## C10H12ClNO3S in P-1, No. 2
r²SCAN+rVV10 results
conduction-band effective mass: 4.70 m_e

## Ag14Mg2Te9 in P-1, No. 2
r²SCAN+rVV10 results
conduction-band effective mass: 0.06 m_e